Crystal & Symmetry & System & Functional & Remark & Result \\
\hline
Ag3VS4 & Pmn21 & electrons & HSE06 + spin-orbit coupling & - & Seebeck coefficient at 600 K (doping 1e+18 per cm³) -760 μV/K; Seebeck coefficient at 600 K (doping 1e+19 per cm³) -561 μV/K; Seebeck coefficient at 600 K (doping 1e+20 per cm³) -363 μV/K; Seebeck coefficient at 600 K (doping 1e+21 per cm³) -165 μV/K \\
TeSe4 & Cc & electrons & r2SCAN + spin-orbit coupling & The undoped crystal's own electrons and holes change the coefficient by 10 μV/K or more up to 10¹⁸ per cm³ at 600 K and up to 10¹⁹ at 900 K, and the second set's often at heavier doping and lower temperature too. Those values, of which some even have their sign reversed, hang on the gap, and on giving electrons and holes the same relaxation time. r2SCAN usually makes a gap too narrow. HSE06 gives these bands a gap of 1.09 eV & Seebeck coefficient at 600 K (doping 1e+18 per cm³) -565 μV/K; Seebeck coefficient at 600 K (doping 1e+19 per cm³) -487 μV/K; Seebeck coefficient at 600 K (doping 1e+20 per cm³) -292 μV/K; Seebeck coefficient at 600 K (doping 1e+21 per cm³) -109 μV/K \\
Ti$_2$InC & P6$_3$/mmc, #194 & hole carriers & r2SCAN + spin-orbit coupling & The undoped crystal's own electrons and holes change the coefficient by 10 μV/K or more up to 10²¹ per cm³ at 300 K, up to 10²¹ at 600 K and up to 10²¹ at 900 K, and the second set's often at heavier doping and lower temperature too. Those values hang on the overlap, and on giving electrons and holes the same relaxation time. r2SCAN can close a real gap. HSE06 gives these bands no gap & Seebeck coefficient at 600 K (doping 1e+18 per cm³) 13 μV/K; Seebeck coefficient at 600 K (doping 1e+19 per cm³) 13 μV/K; Seebeck coefficient at 600 K (doping 1e+20 per cm³) 13 μV/K; Seebeck coefficient at 600 K (doping 1e+21 per cm³) 14 μV/K \\
Ba7In2Se6F8 & C2/m & electrons & HSE06 + spin-orbit coupling & - & Seebeck coefficient at 600 K (doping 1e+18 per cm³) -515 μV/K; Seebeck coefficient at 600 K (doping 1e+19 per cm³) -319 μV/K; Seebeck coefficient at 600 K (doping 1e+20 per cm³) -135 μV/K \\